Calculated properties

Task: estimate the HSE06 hybrid DFT result for As3N5 in C2/c (at 15 GPa).
Answer: mean electron mass 0.34 m_e

Task: estimate the r2SCAN meta-GGA result for LaBiCu2O2Se2 in P4mm.
Answer: mean electron mass 0.21 m_e

Task: estimate the DFT (PBEsol) result for ScInC3N6 in Cm.
Answer: mean electron mass 1.38 m_e

Q: What does DFT (PBEsol) give for AlBP2 in P-4m2?
A: The mean electron mass is 0.43 m_e.

Q: What does r2SCAN+rVV10 give for calcium hexafluorophosphate in P-4m2?
A: The mean electron mass is 0.66 m_e.

Task: estimate the r2SCAN+SOC result for SnSc2Te4 in R-3m.
Answer: mean electron mass 1.17 m_e

Task: estimate the r2SCAN meta-GGA result for Sc3SbO7 in C2221.
Answer: mean electron mass 1.90 m_e

Q: What does r2SCAN meta-GGA give for Ga7P4As2Sb in R3m (remark: doubtful: the gap is so narrow that the bands may be inverted)?
A: The mean electron mass is 0.19 m_e.

Q: What does r2SCAN+rVV10 give for Na3Ce2ZrSe6 in C2/m?
A: The mean electron mass is 0.78 m_e.

Q: What does HSE06 hybrid DFT give for CsHgN3O6 in R3 (-1.5% equibiaxial strain in (0001)) (remark: doubtful: two programs disagree under PBEsol)?
A: The mean electron mass is 0.44 m_e.

Task: estimate the r2SCAN meta-GGA result for CaRhF6 in R-3.
Answer: mean electron mass 8.50 m_e

Q: What does r2SCAN+rVV10 give for KAuH2Cl8 in P-1?
A: The mean electron mass is 9.70 m_e.

Task: estimate the r2SCAN+rVV10 result for KAsSeS in Cc.
Answer: mean electron mass 0.69 m_e

Task: estimate the v2-sregTM result for LiZn2GaO4 in I-42m.
Answer: mean electron mass 0.28 m_e

Q: What does r2SCAN meta-GGA give for Cs2NaTiOF5 in I4mm?
A: The mean electron mass is 30.00 m_e.

Task: estimate the r2SCAN+rVV10 result for Rb3Sc3HfSe8 in R-3m.
Answer: mean electron mass 0.74 m_e

Q: What does optPBE-vdW give for BeSnPAs in I212121?
A: The mean electron mass is 0.32 m_e.

Task: estimate the r2SCAN+D3(BJ) result for IrTeCl in P3m1.
Answer: mean electron mass 0.89 m_e

Q: What does r2SCAN meta-GGA give for potassium scandium double tungstate in C2/c?
A: The mean electron mass is 2.60 m_e.

Q: What does DFT (PBEsol) give for rocksaline MgMoN2 (under uniaxial strain of +1% in the [11-20] direction, other dimensions fixed)?
A: The mean electron mass is 0.59 m_e.

Task: estimate the r2SCAN+rVV10 result for C15H10AgN5O4 in P21.
Answer: mean electron mass 7.10 m_e

Q: What does SCAN+rVV10 give for Te3SeO8 in Pm (remark: doubtful)?
A: The mean electron mass is 0.89 m_e.

Task: estimate the r2SCAN+rVV10 result for K2NiSe2 in Immm.
Answer: mean electron mass 0.77 m_e

Q: What does mTASK give for GaIn3AlN5 in Imm2?
A: The mean electron mass is 0.12 m_e.

Q: What does mBJ give for H4MnO2Cl2 in C2/m (remark: not the ground state; doubtful: the differences between the cells may be largely numerical noise or rounding)?
A: The mean electron mass is 2.68 m_e.

Q: What does r2SCAN+rVV10 give for Fr2AgCl5 in I4mm?
A: The mean electron mass is 6.70 m_e.

Q: What does DFT-LDA give for Cu2ZnI3Cl in Cm?
A: The mean electron mass is 0.24 m_e.

Q: What does r2SCAN meta-GGA give for KSrZnF6 in Imma?
A: The mean electron mass is 13.00 m_e.

Task: estimate the r2SCAN meta-GGA result for CsTmO2 in R-3m.
Answer: mean electron mass 0.47 m_e

Q: What does r2SCAN meta-GGA give for TlPt3O4 in Fm-3m?
A: The mean electron mass is 1.10 m_e.

Q: What does r2SCAN meta-GGA give for AlTi2V2S8 in Imm2?
A: The mean electron mass is 0.87 m_e.

Q: What does PBEsol+U give for AgZnAlTe3 in Cm?
A: The mean electron mass is 0.10 m_e.